Simulation summary

TiV2Ga3 [Cmmm, No. 65], +1.2% [010] uniaxial strain
functional: DFT-PBEsol
softest optical mode frequency at q = 0 (negative if unstable): 172.3 cm^-1